Calculated properties

## monoclinic Ga₂GeSiO₇ (space group Cm, #8)
MACE-MPA-0 (machine-learned potential) results
unit-cell volume (22 atoms): 250.2 Å³
volume per atom: 11.37 Å³

## rhombohedral InS (space group R3̄m, #166)
r2SCAN+rVV10 results
volume of the conventional unit cell (hexagonal axes): 280.2 Å³
number of formula units Z: 6

## Mn2SeS (space group R-3m)
HSE06 results
conventional cell volume (hexagonal axes): 227.2 Å³
number of formula units Z: 3

## trigonal LiNbO₃
PET-OMAD-S (machine-learned potential) results
conventional cell volume (hexagonal axes): 315.5 Å³
number of formula units Z: 6
volume per atom: 10.52 Å³

## rhombohedral CeYbN₂ (space group R3̄m, #166)
r2SCAN results
unit-cell volume (hexagonal axes): 181.6 Å³
number of atoms in the cell: 12

## monoclinic Au₂Mn (space group C2/m, #12)
HISS results
conventional cell volume: 103.5 Å³
number of formula units Z: 2

## orthorhombic MgCd₂O₃ (space group Cmc2₁, #36)
PBEsol results
cell volume V: 348.2 Å³
number of formula units Z: 4
volume per atom: 14.51 Å³

## monoclinic Mg₃CuO₄ (space group P2/m, #10)
SevenNet-0 (machine-learned potential) results
volume of the conventional unit cell: 153.9 Å³
number of formula units Z: 2

## tetragonal BaNi₂As₂ (space group I4/mmm, #139)
PBE results
unit cell volume: 203.7 Å³
number of formula units Z: 2
volume per atom: 20.37 Å³

## tetragonal Ti₃InGa₂ (space group P4/mmm, #123)
r2SCAN results
volume of the conventional unit cell: 99.66 Å³
number of atoms in the cell: 6
volume per atom: 16.61 Å³

## tetragonal Hf₂RuPdSn₂ (space group P4̄m2, #115)
r2SCAN results
volume of the conventional unit cell: 127.0 Å³
number of formula units Z: 1

## PbSnSe2 (space group Cm)
BEEF-vdW results
conventional cell volume (8 atoms): 252.0 Å³